Computed values

According to r2SCAN+rVV10 with HSE06 band edges, C_O in SnO in Pmn21 has a trap level E_t − E_v (0/1-) of 0.67 eV, a trap depth E_c − E_t (0/1-) of 1.41 eV, a trap level E_t − E_v (1-/2-) of 1.42 eV and a trap depth E_c − E_t (1-/2-) of 0.66 eV. At the DFT (r2SCAN) level, Hf3Zr2Pt3 in P63/mcm shows an average interband dielectric loss factor ε″ over the 800–2500 nm band of 34.